Task: estimate the r²SCAN result for RbLiO (rubidium lithium oxide) [Pnma, #62].
Answer: ⟨V_Bader⟩(Rb) 25.6 Å³, ⟨V_Bader⟩(Li) 3.3 Å³ and ⟨V_Bader⟩(O) 21.7 Å³

Q: What does r²SCAN + spin-orbit coupling give for holes in the valence band of Y2ScIn3Te6 (yttrium scandium indium telluride) [C2/m, #12] (remark: The undoped crystal's own electrons and holes change the coefficient by 10 μV/K or more up to 10¹⁹ per cm³ at 300 K, up to 10¹⁹ at 600 K and up to 10²⁰ at 900 K, and the second set's often at heavier doping and lower temperature too. Those values, of which some even have their sign reversed, hang on the overlap, and on giving electrons and holes the same relaxation time. r2SCAN can close a real gap. HSE06 gives these bands no gap)?
A: The highest power factor normalised by the relaxation time at 300 K is 0.80 ×10¹⁰ W/(m K² s), the highest power factor normalised by the relaxation time at 600 K is 2.8 ×10¹⁰ W/(m K² s) and the highest power factor normalised by the relaxation time at 900 K is 5.7 ×10¹⁰ W/(m K² s).

Q: What does r²SCAN give for Ca2MgScSe4 (calcium magnesium scandium selenide) [P2/m, #10]?
A: The nearest-neighbour Mg–Se distance is 2.76 Å, the nearest-neighbour Sc–Se distance is 2.77 Å and the nearest-neighbour Ca–Se distance is 2.91 Å.

Q: What does r²SCAN give for ordered Ge0.5Si0.5O2 [P3121, #152] (temperature: 300)?
A: The largest eigenvalue of κ_lat (r2SCAN, phonon BTE, T = 300 K) is 9.49 W/(m K), the r2SCAN-BTE orientationally averaged lattice thermal conductivity at 300 K in the isotopically pure limit is 6.39 W/(m K), the four-phonon contribution to the total scattering rate of heat-carrying phonons at 300 K (BTE, r2SCAN) is 22.6 %, the phonon mean free path at 50% cumulative lattice thermal conductivity at 300 K (BTE, r2SCAN) is 41.8 nm, the phononic thermal conductivity κph parallel to the crystallographic a axis at 300 K from the BTE at the r2SCAN level is 4.77 W/(m K) and the r2SCAN lattice thermal conductivity κL in the b direction at 300 K from the phonon Boltzmann equation is 4.77 W/(m K).

Task: estimate the r²SCAN result for Re3As7 (rhenium arsenide) [Im-3m, #229].
Answer: imaginary part of the interband dielectric function at 3 eV 29 and imaginary part of the interband dielectric function at 5 eV 22

Task: estimate the r²SCAN+rVV10 result for CuZn(110) deposited on anti-anatase-structured Mo2N(100).
Answer: work of separation W_sep 2.78 J/m², adhesion work (no more than twice the surface energy of the metal) 2.78 J/m², θc 44 deg and interfacial spacing d 2.28 Å

Task: estimate the r²SCAN+rVV10 result for BaSr3Sb2O [I4mm, #107] (remark: without LO-TO splitting).
Answer: highest optical phonon frequency at Γ 281 cm^-1

Task: estimate the rVV10 result for Li2CdGeSe2Te2 [Ama2] (remark: doubtful: it includes the strain energy of another functional's geometry).
Answer: formation energy from the elements -0.50 eV/atom

Q: What does r²SCAN give for intermetallic Co8Zn [I4/mmm, #139]?
A: The imaginary part of the interband dielectric function at 0.5 eV is 92, the imaginary part of the interband dielectric function at 0.75 eV is 49, the imaginary part of the interband dielectric function at 1 eV is 35, the imaginary part of the interband dielectric function at 1.25 eV is 25, the imaginary part of the interband dielectric function at 1.5 eV is 26 and the imaginary part of the interband dielectric function at 2 eV is 19.

Q: What does SCAN+rVV10 give for tantalum at the hafnium position (Ta_{Hf}) (site 2 of 2) in TiHf2NbO8 (titanium hafnium niobium oxide) [Pmm2, #25] (1 in 4)?
A: The density of states N(E) averaged over approximately EF ± 0.4 eV is 0.134 states/eV per atom.

Task: estimate the r²SCAN+rVV10 result for AgHg2GaSe4 [I-42m].
Answer: ⟨V_Bader⟩(Ag) 23.8 Å³, ⟨V_Bader⟩(Hg) 26.7 Å³, ⟨V_Bader⟩(Ga) 14.8 Å³ and ⟨V_Bader⟩(Se) 30.4 Å³

Q: What does HSE06 give for Cs3PmV2O8 (cesium promethium vanadium oxide) [P-3m1, #164] (remark: 4f levels left out)?
A: The calculated bandgap is 4.93 eV.

Task: estimate the r²SCAN result for intermetallic Hf2Zn2Sn [Cmmm, #65].
Answer: shortest Zn–Zn distance 2.47 Å, nearest-neighbour Zn–Sn distance 2.72 Å and nearest-neighbour Hf–Zn distance 2.84 Å

Q: What does r²SCAN give for intermetallic Fe4RhAl5 [Pmmm, #47]?
A: The N_3d(EF) of Fe in states/(eV·Fe atom) is 0.40, the N_4d(EF) of Rh in states/(eV·Rh atom) is 0.45 and the N_3p(EF) of Al in states/(eV·Al atom) is 0.12.

Task: estimate the HSE06 + spin-orbit coupling result for holes in the valence band of ordered MoSe1.5S0.5 [P3m1, #156].
Answer: thermopower at 900 K for a doping level of 1e+18 cm⁻³ 623 μV/K, thermopower at 900 K for a doping level of 1e+19 cm⁻³ 441 μV/K, thermopower at 900 K for a doping level of 1e+20 cm⁻³ 252 μV/K and thermopower at 900 K for a doping level of 1e+21 cm⁻³ 107 μV/K

Q: What does r²SCAN+U give for Rb2Pu3ZrO12 (rubidium plutonium zirconium oxide) [R-3, #148]?
A: The magnetisation μ0M is 0.21 T.

Task: estimate the r²SCAN result for intermetallic Ca2Cu5Zn5 [Pmmm, #47].
Answer: plasma energy ħω_p 6.47 eV, rms Fermi velocity ⟨v_F²⟩^(1/2) 8.51 ×10⁵ m/s, ρ0 × λ 10.5 ×10⁻¹⁶ Ω m², lowest Drude plasma frequency 5.56 eV, maximum plasma frequency 7.98 eV and ρ × λ (best axis) 7.21 ×10⁻¹⁶ Ω m²

Task: estimate the HSE06 result for Na5Co2O5 (sodium cobalt oxide) [C2/c, #15].
Answer: maximum absolute site-projected moment within Co spheres 2.80 Bohr magnetons and maximum absolute site-projected moment within O spheres 0.30 Bohr magnetons

Task: estimate the r²SCAN result for Ni6B2P [Immm].
Answer: shortest B–B distance 1.83 Å, nearest-neighbour Ni–B distance 2.00 Å and nearest-neighbour Ni–P distance 2.21 Å

Q: What does r²SCAN give for Nb4C2BiS [P-6m2]?
A: The EFG Vzz (S) is 2.41 ×10²¹ V/m², the S-site field-gradient asymmetry parameter is 0.00, the magnitude of CQ(S) is 4.05 MHz and the highest zero-field quadrupole resonance frequency of the S nuclei is 2.03 MHz.

Task: estimate the r²SCAN with HSE06 band edges result for F on O's site in Ti3W(PO4)6 [R3] (site 9b at 0.02 0.82 0.05) (remark: further charges may be stable).
Answer: E_ZPL (hole capture, initial charge 0) 2.83 eV, Franck–Condon relaxation energy on hole trapping by the 0 charge state 0.80 eV, mean energy of the phonons coupled to hole capture by a centre of charge 0 115 meV, lower limit of the Huang-Rhys parameter for hole capture at q = 0 6.9, classical NMP hole-capture barrier (initial charge state 0) 1.30 eV and luminescence peak if a centre of charge 0 captures a hole radiatively 2.03 eV

Task: estimate the r²SCAN+U result for MnGa2O4 (manganese gallate) [Imma, #74].
Answer: electron effective mass along a 0.26 mₑ, effective mass of electrons along the crystallographic c axis 0.28 mₑ and me* along b 0.29 mₑ

Q: What does r²SCAN give for Sr2AlSi2 (strontium aluminum silicide) [C2/m, #12]?
A: The formation energy from the elements is -0.42 eV/atom.

Task: estimate the r²SCAN+rVV10 result for CsK2Au3P2 [R-3m].
Answer: nearest-neighbour Au–P distance 2.40 Å, nearest-neighbour K–P distance 3.29 Å and nearest-neighbour Cs–Au distance 3.77 Å